Calculated properties

Within r2SCAN with HSE06 band edges, cobalt at the magnesium position (Co_{Mg}) in tetragonal ordered Mg₀.₄Zn₀.₆Se₀.₂S₀.₈ (I4̄m2, no. 119) (in the growth that favours it most) (remark: further charges may be stable) is found to have a formation energy in the +2 charge state with the Fermi level at the valence band maximum of 0.58 eV, a formation energy in the +1 charge state with the Fermi level at the valence band maximum of -0.34 eV, a formation energy in the 0 charge state with the Fermi level at the valence band maximum of 0.07 eV and a formation energy in the -1 charge state with the Fermi level at the valence band maximum of 3.11 eV.
Tm on Y's site in Cs3Y(PO4)2 (P21) (site 2a at 0.16 0.15 0.66, in the growth that favours it most) was studied in r2SCAN with HSE06 band edges, where its formation energy in the 0 charge state with the Fermi level at the valence band maximum equals -0.01 eV.
Zirconium at the yttrium position (Zr_{Y}) in YAG (YAG) (in the growth that favours it most) was studied in r2SCAN with HSE06 band edges, where its formation energy in the +1 charge state with the Fermi level at the valence band maximum equals -4.19 eV, its formation energy in the 0 charge state with the Fermi level at the valence band maximum equals 0.79 eV and its formation energy in the -1 charge state with the Fermi level at the valence band maximum equals 6.95 eV.
Within r2SCAN with HSE06 band edges, the lead self-interstitial (Pbᵢ) in trigonal PbAs₂O₆ (P3̄1m, no. 162) (in the growth that favours it most) (remark: further charges may be stable) is found to have a formation energy in the +3 charge state with the Fermi level at the valence band maximum of 0.68 eV, a formation energy in the +2 charge state with the Fermi level at the valence band maximum of 0.12 eV, a formation energy in the +1 charge state with the Fermi level at the valence band maximum of 3.07 eV and a formation energy in the 0 charge state with the Fermi level at the valence band maximum of 6.34 eV.
A phosphorus antisite on the sulfur site (P_{S}) in rhombohedral CdGaPS (R3m, no. 160) (in the growth that favours it most) was studied in r2SCAN with HSE06 band edges (remark: further charges may be stable), where its formation energy in the +1 charge state with the Fermi level at the valence band maximum equals 1.25 eV, its formation energy in the 0 charge state with the Fermi level at the valence band maximum equals 1.05 eV and its formation energy in the -1 charge state with the Fermi level at the valence band maximum equals 1.67 eV.
Within r2SCAN+rVV10 with HSE06 band edges, tellurium at the antimony position (Te_{Sb}) in orthorhombic Ba₂InSbSe₅ (Cmc2₁, no. 36) (in the growth that favours it most) (remark: further charges may be stable; By its imaginary polar vibration the perfect crystal would distort at 0 K, and these numbers are for the undistorted form) is found to have a formation energy in the +1 charge state with the Fermi level at the valence band maximum of -0.34 eV, a formation energy in the 0 charge state with the Fermi level at the valence band maximum of 0.62 eV and a formation energy in the -1 charge state with the Fermi level at the valence band maximum of 1.41 eV.
A hydrogen interstitial (Hᵢ) in tetragonal LiGeBO₄ (I4̄, no. 82) (in the growth that favours it most) was studied in r2SCAN with HSE06 band edges, where its formation energy in the +1 charge state with the Fermi level at the valence band maximum equals -2.21 eV, its formation energy in the 0 charge state with the Fermi level at the valence band maximum equals 3.03 eV and its formation energy in the -1 charge state with the Fermi level at the valence band maximum equals 7.22 eV.
Within r2SCAN with HSE06 band edges, the silicon self-interstitial (Siᵢ) in olivine-type Mg₂SiS₄ (in the growth that favours it most) is found to have a formation energy in the +4 charge state with the Fermi level at the valence band maximum of -2.56 eV, a formation energy in the +3 charge state with the Fermi level at the valence band maximum of -1.06 eV, a formation energy in the +2 charge state with the Fermi level at the valence band maximum of -0.16 eV, a formation energy in the +1 charge state with the Fermi level at the valence band maximum of 2.02 eV, a formation energy in the 0 charge state with the Fermi level at the valence band maximum of 3.90 eV and a formation energy in the -1 charge state with the Fermi level at the valence band maximum of 6.85 eV.